DFT results

Within r²SCAN, K3B5O8(OH)2 (Fdd2) is found to have a V_zz(H) of 1.09 ×10²¹ V/m², a η of the EFG at H of 0.16, a magnitude of C_Q(H) of 0.076 MHz and a highest ν_NQR(H) of 0.060 MHz.
La6Rh2Ag intermetallic (P-31m) was studied in r²SCAN, where its total magnetic moment per atom equals 0.00 μB per atom.
Within r2SCAN+D3(BJ)-ATM, CaScCu2Ga2 intermetallic (P-3m1) is found to have an atomic volume of 18.2 Å³/atom.
Within r2SCAN+rVV10, HfIn intermetallic (P4/mmm) is found to have a bulk modulus B_0 of 111 GPa.